DFT results

Crystal	Space group	System	Method	Remark	Result
AuCu₂AsSe₄	P-42m, #111	-	r²SCAN	-	589 nm reflectivity 41.89 %; refractive index n (λ = 589 nm) 2.448; extinction coefficient at 589 nm 2.228; refractive index n (λ = 193 nm) 2.010; extinction coefficient at 193 nm 1.962
YbSnF₆ (ytterbium tin fluoride)	R-3, #148	-	r²SCAN	-	Sn 5p electron count per atom (filled states) 0.7; EF-referenced center of mass of the occupied Sn 5p partial DOS -9.14 eV; F 2p electron count per atom (filled states) 5.6; EF-referenced center of mass of the occupied F 2p partial DOS -7.53 eV
Ni₂FeTe₄ (nickel iron telluride)	C2/m, #12	(001) slab, slab: large	r²SCAN	-	hydrogen adsorption energy calculated with the r²SCAN functional 0.57 eV; sulfur adsorption energy calculated with the r²SCAN functional 0.86 eV; hydrogen adsorption energy minus sulfur adsorption energy with the r2SCAN meta-GGA functional -0.28 eV
intermetallic LiAgZnIn	F-43m, #216	-	PET-OMAD-S (machine-learned potential)	-	polycrystalline shear modulus in the Voigt-Reuss-Hill approximation 15.56 GPa; modulus of elasticity (Hill average) 43.21 GPa; C11 66.35 GPa; C12 63.97 GPa; C44 46.29 GPa; polycrystalline Poisson's ratio ν (Hill average) 0.389
MgCdZn2O4	I-42m	electrons	r2SCAN + SOC	-	Seebeck coefficient α for a doping density of 1e+18/cm³ at 300 K -305 μV K⁻¹; Seebeck coefficient α for a doping density of 1e+19/cm³ at 300 K -130 μV K⁻¹; Seebeck coefficient α for a doping density of 1e+20/cm³ at 300 K -36 μV K⁻¹
intermetallic HfRuPtAl	I-4m2, #119	-	r²SCAN	-	small-sphere absorption in water over the 400–700 nm range 13 μm²/μm³; small-sphere absorption in water over the 700–1350 nm range 3.1 μm²/μm³
zinc tin phosphide (101)/copper indium diselenide (101), fit 2	-	-	r2SCAN+rVV10	this method missed its lab check	valence band offset Ev(ZnSnP₂) − Ev(CuInSe₂) -0.01 eV; conduction band offset Ec(ZnSnP₂) − Ec(CuInSe₂) 1.27 eV
low-temperature monoclinic barium bismuthate	P2₁/c, #14	N_O, site 4e at 0.19 0.25 0.46	r2SCAN with HSE06 band edges	further charges may be stable	transition level ε(+1/−1) measured from the VBM 0.53 eV; transition level ε(+1/−1) measured down from the CBM 0.18 eV
Cd₄ZnSTe₄	R3m, #160	-1% biaxial strain in the (11-20) plane	PET-MAD-S 1.6 (machine-learned potential)	without LO-TO splitting	highest optical phonon frequency at Γ 272 cm-1
Ba3MoO6	C2/m	(010) surface, 12.1 Å film	r²SCAN	doubtful: the cells may differ in a second way, such as a distortion that only some of them made, so their differences needn't come from the stated change	surface EA 2.00 eV
Y₃Cu₃Sb₄ (yttrium copper antimonide)	I-43d, #220	Te_Sb, in the growth that favours it most	r2SCAN with HSE06 band edges	-	formation energy ΔEf with the Fermi level at the center of the bandgap 0.79 eV
perovskite yttrium chromite (001) surface	-	O termination above 2 O and Y	r2SCAN+U	-	magnetization integrated within the sphere around each topmost Cr atom 2.27 Bohr magnetons